Simulation summary

hexagonal NaBeSb [P6₃/mmc] by strained cells' levels (r2SCAN, without spin-orbit coupling) → DP constant for holes 3.2 eV